DFT results

At the GGA-PBEsol level, ZrAuIn [F-43m] shows an E_form of -0.54 eV atom⁻¹. At the HSE level, beta-SiBr4 shows a computed band gap Eg of 5.35 eV.